First-principles data

We ran DD-PBE0 on a neutral Br vacancy (3-fold site) in Cs3Li2Br5 [Imm2] (30-atom cell) and found that its computed widest band gap in the vicinity of the Fermi level is 3.847 eV, its computed energy of the lowest unoccupied state relative to the highest occupied state is 2.077 eV, its total spin moment per cell is 1 Bohr magnetons and its largest local magnetic moment (spin contribution) is 0.020 Bohr magnetons.